formula; symmetry; method; theoretical E_onset − Eg [eV]; photon energy at which the direct absorption coefficient reaches 10 μm⁻¹ [eV]; direct optical absorption coefficient α at λ = 589 nm [per μm]; theoretical maximum power conversion efficiency of a 0.5 μm thick solar cell from direct absorption [%]
K2ScNpS4; P2/m; r²SCAN+rVV10 shifted to the HSE06 gap; 0.02; 2.09; 11; 31.6